r2SCAN predicts that trigonal Ti₆Sb₂N [P3̄m1] has an energy above hull (E_hull) of 43 meV per atom, an E_coh per atom of 5.03 eV atom⁻¹, a DOS at EF of 0.95 per eV per atom, an unrenormalised electronic heat capacity coefficient of 20.07 mJ/(mol K²), a ρ of 6.29 g/cm^3 and a SOC-corrected formation energy of -0.809 eV atom⁻¹.
r2SCAN gives Ni2Zn [C2/m] an energy above hull (E_hull) of 24 meV per atom, an E_coh per atom of 3.74 eV atom⁻¹, a DOS at EF of 0.59 per eV per atom, an unrenormalised electronic heat capacity coefficient of 4.20 mJ/(mol K²) and a ρ of 9.04 g/cm^3.
r²SCAN+rVV10 gives orthorhombic La₃ScSe₄ [Cmmm] an energy above hull (E_hull) of 58 meV per atom, an E_coh per atom of 5.58 eV atom⁻¹, a DOS at EF of 0.60 per eV per atom, an unrenormalised electronic heat capacity coefficient of 11.28 mJ/(mol K²) and a ρ of 6.17 g/cm^3.
r2SCAN predicts that Mg10Ag3Ga3 [P-62m] has an energy above hull (E_hull) of 22 meV per atom, an E_coh per atom of 2.29 eV atom⁻¹, a DOS at EF of 0.24 per eV per atom, an unrenormalised electronic heat capacity coefficient of 9.1 mJ/(mol K²) and a ρ of 4.06 g/cm^3.
r2SCAN gives LaY5In3 [P63/mcm] an energy above hull (E_hull) of 10 meV per atom, an E_coh per atom of 4.01 eV atom⁻¹, a DOS at EF of 0.77 per eV per atom, an unrenormalised electronic heat capacity coefficient of 16.29 mJ/(mol K²) and a ρ of 5.90 g/cm^3.
r2SCAN predicts that tetragonal MnPt₁₂Sn₃ [P4/mmm] has an energy above hull (E_hull) of 5 meV per atom, an E_coh per atom of 5.49 eV atom⁻¹, a DOS at EF of 0.50 per eV per atom, an unrenormalised electronic heat capacity coefficient of 18.7 mJ/(mol K²), a ρ of 17.88 g/cm^3 and a SOC-corrected formation energy of -0.384 eV atom⁻¹.
r²SCAN+rVV10 predicts that monoclinic CrSnSe₄ [C2/m] has an energy above hull (E_hull) of 64 meV per atom, an E_coh per atom of 3.51 eV atom⁻¹, a DOS at EF of 0.51 per eV per atom, an unrenormalised electronic heat capacity coefficient of 7.26 mJ/(mol K²), a ρ of 5.76 g/cm^3 and a SOC-corrected formation energy of -0.506 eV atom⁻¹.
r2SCAN predicts that YAu [Pnma] has an energy above hull (E_hull) of 10 meV per atom, an E_coh per atom of 4.72 eV atom⁻¹, a DOS at EF of 0.85 per eV per atom, an unrenormalised electronic heat capacity coefficient of 3.98 mJ/(mol K²), a ρ of 9.97 g/cm^3 and a SOC-corrected formation energy of -0.989 eV atom⁻¹.
r2SCAN predicts that tetragonal HfNbSn [P4/nmm] has an energy above hull (E_hull) of 14 meV per atom, an E_coh per atom of 5.69 eV atom⁻¹, a DOS at EF of 0.43 per eV per atom, an unrenormalised electronic heat capacity coefficient of 3.03 mJ/(mol K²), a ρ of 10.38 g/cm^3 and a SOC-corrected formation energy of -0.339 eV atom⁻¹.
r2SCAN gives tetragonal TbRu₂Si₂ [I4/mmm] an energy above hull (E_hull) of 0.0 meV per atom, a DOS at EF of 0.42 per eV per atom, an unrenormalised electronic heat capacity coefficient of 4.90 mJ/(mol K²) and a ρ of 8.36 g/cm^3.
r2SCAN predicts that tetragonal YCoRu₂C [P4/mmm] has an energy above hull (E_hull) of 74 meV per atom, an E_coh per atom of 5.99 eV atom⁻¹, a DOS at EF of 0.40 per eV per atom, an unrenormalised electronic heat capacity coefficient of 4.75 mJ/(mol K²) and a ρ of 8.86 g/cm^3.
r2SCAN predicts that triclinic Pt₄Cu₂Ga [P1] has an energy above hull (E_hull) of 76 meV per atom, an E_coh per atom of 5.06 eV atom⁻¹, a DOS at EF of 0.40 per eV per atom, an unrenormalised electronic heat capacity coefficient of 6.65 mJ/(mol K²), a ρ of 16.34 g/cm^3 and a SOC-corrected formation energy of -0.275 eV atom⁻¹.
r2SCAN predicts that tetragonal Au₄Sn₃Sb [I4/mmm] has an energy above hull (E_hull) of 37 meV per atom, an E_coh per atom of 3.32 eV atom⁻¹, a DOS at EF of 0.44 per eV per atom, an unrenormalised electronic heat capacity coefficient of 8.32 mJ/(mol K²), a ρ of 11.39 g/cm^3 and a SOC-corrected formation energy of -0.068 eV atom⁻¹.
r2SCAN predicts that rhombohedral ordered Hf₀.₂₅Zr₀.₇₅Ru [R3̄m] has an energy above hull (E_hull) of 0.0 meV per atom, an E_coh per atom of 6.83 eV atom⁻¹, a DOS at EF of 0.22 per eV per atom, an unrenormalised electronic heat capacity coefficient of 1.02 mJ/(mol K²), a ρ of 10.34 g/cm^3 and a SOC-corrected formation energy of -0.757 eV atom⁻¹.
r2SCAN gives Y2ZnAl2 [P4/mbm] an energy above hull (E_hull) of 68 meV per atom, an E_coh per atom of 3.82 eV atom⁻¹, a DOS at EF of 0.37 per eV per atom, an unrenormalised electronic heat capacity coefficient of 4.30 mJ/(mol K²) and a ρ of 4.44 g/cm^3.
r2SCAN predicts that La2TiPt4Ga3 [P-4m2] has an energy above hull (E_hull) of 33 meV per atom, an E_coh per atom of 5.43 eV atom⁻¹, a DOS at EF of 0.68 per eV per atom, an unrenormalised electronic heat capacity coefficient of 15.9 mJ/(mol K²), a ρ of 11.1 g/cm^3 and a SOC-corrected formation energy of -1.041 eV atom⁻¹.